DFT results

1. tetragonal ordered MgTe0.8Se0.2 [I4/mmm]: derived from diffusion Monte Carlo on cohesion (with LDA's fixed nodes) and from the RPA on formation and cohesion (on r2SCAN's orbitals) RPA underbinding in the cohesive energy 0.16 eV atom⁻¹